DFT results

orthorhombic AlCu<sub>2</sub>BS<sub>4</sub> (space group Fmm2, orthorhombic) by HSE06 => unit cell volume (32 atoms) 521.6 Å³, volume per atom 16.30 Å³
tetragonal niobium tetrafluoride (NbF<sub>4</sub>) (space group I4/mmm, tetragonal) by rVV10 => unit cell volume 134.1 Å³, number of atoms in the cell 10
MgIrZn2O6 (space group R3) by r2SCAN => unit cell volume (hexagonal axes, Z = 3) 314.4 Å³, volume per atom 10.48 Å³
orthorhombic InZn<sub>2</sub>N (space group Cmcm, orthorhombic) by revPBE => unit cell volume 277.1 Å³, number of formula units Z 4
Na3LiNiRuO6 (space group C2) by r²SCAN+U => unit cell volume 245.0 Å³, number of atoms in the cell 24, volume per atom 10.21 Å³
hexagonal SnMg<sub>7</sub> (space group P-6m2, hexagonal) by BEEF-vdW => unit cell volume (Z = 1) 184.9 Å³
rhombohedral Cu<sub>2</sub>NiRu (space group R3m, rhombohedral) by MACE-MPA-0 (machine-learned potential) => unit cell volume (hexagonal axes) 148.5 Å³, number of atoms in the cell 12
triclinic PtSCl<sub>2</sub> (space group P-1, triclinic) by r²SCAN+rVV10 (remark: doubtful: two programs disagree under rev-vdW-DF2) => unit cell volume 181.5 Å³, number of atoms in the cell 8
C6H4Br2S (space group P21/c) by HSE06+D3 => unit cell volume (52 atoms) 781.0 Å³
CeNiGa (space group Pnma) by r2SCAN => unit cell volume 220.1 Å³, number of formula units Z 4
tetragonal Ag<sub>3</sub>CuDyLi<sub>3</sub> (space group P4mm, tetragonal) by r2SCAN => unit cell volume 136.0 Å³, number of formula units Z 1
Ti6C5N2 (space group P-3m1) by r²SCAN+rVV10 => unit cell volume 129.7 Å³, number of atoms in the cell 13, volume per atom 9.980 Å³
cubic AlCuCo (space group F-43m, cubic) by EAM (force field) => unit cell volume (Z = 4) 184.1 Å³
YInGa2O6 (space group R3) by PBEsol => unit cell volume (hexagonal axes, Z = 3) 347.2 Å³
Cd2SiS4 (space group I-42m) by PBEsol => unit cell volume (14 atoms) 335.1 Å³
BiSbS2Te (space group Cm) by PET-MAD-S 1.6+D3(BJ) (machine-learned potential) => unit cell volume 277.4 Å³, number of formula units Z 2
tetragonal Mo<sub>7</sub>Ti (space group P4/mmm, tetragonal) by MACE-MPA-0 (machine-learned potential) => unit cell volume (Z = 1) 125.8 Å³
rhombohedral InZn<sub>3</sub>LuO<sub>6</sub> (space group R3m, rhombohedral) by rev-vdW-DF2 => unit cell volume (hexagonal axes) 439.2 Å³, number of atoms in the cell 33, volume per atom 13.31 Å³
Cs2InBr5 (space group P4/mmm) by PET-MAD-S 1.6 (machine-learned potential) => unit cell volume (Z = 1) 328.0 Å³
monoclinic InAlSc<sub>2</sub>Si<sub>4</sub>O<sub>14</sub> (space group C2, monoclinic) by PBEsol => unit cell volume 490.4 Å³, number of atoms in the cell 44
rock-salt MgSe (space group Fm-3m) by vdW-DF2 => unit cell volume 176.2 Å³, number of atoms in the cell 8
Y4Pd3 (space group C2/m) by r2SCAN => unit cell volume (28 atoms) 672.6 Å³
antifluorite Rb2S (space group Fm-3m) by PBE => unit cell volume 480.6 Å³, number of formula units Z 4, volume per atom 40.05 Å³
orthorhombic Au<sub>2</sub>Ag<sub>2</sub>K<sub>4</sub>Se<sub>3</sub>S (space group Imm2, orthorhombic) by r2SCAN => unit cell volume 640.2 Å³, number of formula units Z 2